{"formula": "Ti2NbAl5", "sg": "P4/mmm", "xc": "PBEsol", "volume of the conventional unit cell [Å³]": 126.0, "number of formula units Z": 1, "volume per atom [Å³]": 15.75}